First-principles data

Bi$_{2}$(SO$_{4}$)$_{2}$(S$_{2}$O$_{3}$) [No. 9] by derived from HSE06, and from the study of self-trapping (r2SCAN, with the carrier's self-interaction removed), with any spin-orbit correction → calculated band gap (including any spin-orbit correction) minus the self-trapped hole level depth 1.19 eV
LaZn$_{11}$Ga intermetallic [No. 12] by r²SCAN → bulk modulus 86 GPa